Calculated properties

SrSn2Cl6·5H2O (C2/c), small electron polaron | r2SCAN+rVV10 | self-trapping energy EST: 1.37 eV | depth of the level below the bottom of the conduction band: 3.14 eV | lattice deformation energy: 1.77 eV
NaBr·2H2O (P21/c), small hole polaron | r2SCAN+rVV10 | self-trapping energy EST: 1.37 eV | Et − Ev: 3.21 eV | lattice deformation energy: 1.84 eV
F4Ti (Pnma), small electron polaron | r2SCAN+rVV10 | self-trapping energy EST: 1.07 eV | depth of the level below the bottom of the conduction band: 2.47 eV | lattice deformation energy: 1.40 eV | hopping energy barrier E_hop: 0.31 eV
Hg2P2Se6 (C2/c), small hole polaron | r2SCAN+rVV10 (remark: no self-trapped carrier was found) | self-trapping energy EST: 0.00 eV
AgAsGa2Se2 (I-4m2), small electron polaron | r2SCAN+rVV10 (remark: no self-trapped carrier was found) | self-trapping energy EST: 0.00 eV
AgCu2PS4 (I-42m), small electron polaron | DFT-r2SCAN (remark: no self-trapped carrier was found) | self-trapping energy EST: 0.00 eV
GaLa3O6 (Cmc21), small hole polaron | DFT-r2SCAN | self-trapping energy EST: 0.64 eV | Et − Ev: 1.92 eV | lattice deformation energy: 1.28 eV
AlBBaF2O3 (P-62c), small electron polaron | DFT-r2SCAN | self-trapping energy EST: 1.10 eV | depth of the level below the bottom of the conduction band: 3.80 eV | lattice deformation energy: 2.70 eV | hopping energy barrier E_hop: 1.05 eV
IrF3 (R-3c), self-trapped hole | DFT-r2SCAN (remark: no self-trapped carrier was found) | self-trapping energy EST: 0.00 eV
In2P2Sr (P63/mmc), small electron polaron | r2SCAN+rVV10 (remark: no self-trapped carrier was found) | self-trapping energy EST: 0.00 eV